Calculated properties

| Crystal | Space group | Case | observed | Theory | Remark | Result |
|---|---|---|---|---|---|---|
| ScInN2 | P4mm | - | - | HSE06 | - | mass density 6.539 g/cm^3; average nearest-neighbor distance 2.253 Å; unit cell dimension a 3.228 Å; c lattice constant 13.73 Å; average In-site bond length (6 nearest neighbors) 2.295 Å |
| Ti (titanium) | R-3m | - | Ti (α, hexagonal, P63/mmc): density = 4.5 g/cm³ | r2SCAN+D4 | - | mass density 4.60 g/cm^3; decomposition energy (negative if stable) 63 meV atom⁻¹; electronic DOS g(EF) 1.18 per eV per atom |
| amorphous (Al2O3)0.77(P2O5)0.23 | - | - | - | r2SCAN+rVV10 | a learned potential made the glass | ρ 2.951 g/cm^3; elastic modulus (E) 114.533 GPa; average cation coordination 4.410; mean bond length ⟨d⟩ 1.747 Å; formation energy relative to the pure elements -3.008 eV atom⁻¹ |
| Ga6AlN3Sb4 | Imm2 | - | - | r2SCAN | - | mass density 5.730 g/cm^3; average nearest-neighbor distance 2.297 Å; unit cell dimension a 3.725 Å; length of lattice vector b 3.945 Å; c lattice constant 38.43 Å; average Sb-site bond length (4 nearest neighbors) 2.596 Å |
| Hg2Tl2Te | R-3m | - | - | optB86b-vdW | - | mass density 9.97 g/cm^3; decomposition energy (negative if stable) 12 meV atom⁻¹; electronic DOS g(EF) 0.03 per eV per atom |
| AgCuSF6 | P1 | - | - | r2SCAN+rVV10 | - | mass density 4.43 g/cm^3; decomposition energy (negative if stable) 34 meV atom⁻¹; energy of cohesion 3.37 eV atom⁻¹ |
| TiSi3 | P2_1/c | - | - | r2SCAN | - | mass density 3.44 g/cm^3; energy of cohesion 4.97 eV atom⁻¹; electronic DOS g(EF) 0.264 per eV per atom |
| half-Heusler ZrNiSn | F-43m | - | density = 7.81 g/cm³ (MgAgAs type, X-ray density, X-ray powder diffraction) | r2SCAN | - | mass density 7.81 g/cm^3; energy of cohesion 5.29 eV atom⁻¹ |
| K2TeS3 | P-3 | - | - | r2SCAN+rVV10 | - | mass density 2.74 g/cm^3; decomposition energy (negative if stable) 28 meV atom⁻¹; energy of cohesion 3.12 eV atom⁻¹ |
| amorphous Ge36As26Te38 | - | - | - | r2SCAN+rVV10 | a learned potential made the glass | ρ 5.316 g/cm^3; elastic modulus (E) 30.810 GPa; average CN 2.970; mean bond length ⟨d⟩ 2.587 Å; formation energy relative to the pure elements 0.074 eV atom⁻¹ |
| BiAsTe2S | R3m | - | - | rev-vdW-DF2 | - | mass density 6.63 g/cm^3; decomposition energy (negative if stable) 27 meV atom⁻¹ |
| Sr2AsN3 | Cmc2_1 | nonmagnetic calculation | - | r2SCAN | - | mass density 4.68 g/cm^3; energy of cohesion 4.10 eV atom⁻¹ |
| Ba2HgTeO6 | R-3 | - | - | r2SCAN | - | mass density 7.63 g/cm^3; decomposition energy (negative if stable) -9 meV atom⁻¹; energy of cohesion 4.31 eV atom⁻¹ |
| amorphous Al0.53Y0.47O0.766N0.49 | - | - | - | r2SCAN+rVV10 | a learned potential made the glass | ρ 4.22 g/cm^3 |
| amorphous Ge25As28Se47 | - | - | - | r2SCAN+rVV10 | a learned potential made the glass | ρ 4.484 g/cm^3; elastic modulus (E) 21.906 GPa; average CN 2.773; mean bond length ⟨d⟩ 2.427 Å; formation energy relative to the pure elements -0.091 eV atom⁻¹ |
| Ti5SSe5Te4 | P3m1 | - | - | r2SCAN+D3(BJ) | - | mass density 5.513 g/cm^3; average nearest-neighbor distance 2.601 Å; unit cell dimension a 3.609 Å; c lattice constant 31.43 Å; average Ti-site bond length (6 nearest neighbors) 2.623 Å |
| Sr2Ag3AuIn4 | P-4m2 | - | - | r2SCAN | - | mass density 7.57 g/cm^3 |
| amorphous (ZrO2)0.479(Al2O3)0.227(HfO2)0.294 | - | - | - | r2SCAN+rVV10 | a learned potential made the glass | ρ 5.828 g/cm^3; elastic modulus (E) 133.969 GPa; average cation coordination 5.829; mean bond length ⟨d⟩ 2.030 Å; formation energy relative to the pure elements -3.515 eV atom⁻¹ |
| BiNS2Cl6 | Immm | - | - | HSE06+D3 | - | mass density 2.951 g/cm^3; average nearest-neighbor distance 2.176 Å; unit cell dimension a 7.265 Å; length of lattice vector b 8.091 Å; c lattice constant 9.568 Å; average Bi-site bond length (6 nearest neighbors) 2.478 Å |
| La3Al7 | Cmcm | - | - | r2SCAN | - | mass density 4.11 g/cm^3; decomposition energy (negative if stable) 19 meV atom⁻¹; energy of cohesion 4.19 eV atom⁻¹; electronic DOS g(EF) 0.44 per eV per atom |
| Y2AgSe | Cmcm | - | - | r2SCAN+rVV10 | - | mass density 6.25 g/cm^3; decomposition energy (negative if stable) -6 meV atom⁻¹; energy of cohesion 4.83 eV atom⁻¹; electronic DOS g(EF) 0.50 per eV per atom |
| CaPd3B | Pm-3m | - | - | PBEsol | - | mass density 8.061 g/cm^3; average nearest-neighbor distance 2.296 Å; unit cell dimension a 4.240 Å; average Ca-site bond length (12 nearest neighbors) 2.998 Å |
| ZnGeSe | P3m1 | - | - | r2SCAN+rVV10 | - | mass density 6.215 g/cm^3; average nearest-neighbor distance 2.648 Å; unit cell dimension a 3.694 Å; c lattice constant 4.904 Å; average Zn-site bond length (6 nearest neighbors) 2.657 Å |
| amorphous (HfO2)0.55(SrO)0.45 | - | - | - | r2SCAN+rVV10 | a learned potential made the glass | ρ 7.065 g/cm^3; elastic modulus (E) 92.360 GPa; average cation coordination 6.204; mean bond length ⟨d⟩ 2.312 Å; formation energy relative to the pure elements -3.552 eV atom⁻¹ |
| Pt2TiGe | Fm-3m | - | - | r2SCAN | - | mass density 13.60 g/cm^3; energy of cohesion 5.54 eV atom⁻¹; electronic DOS g(EF) 0.69 per eV per atom |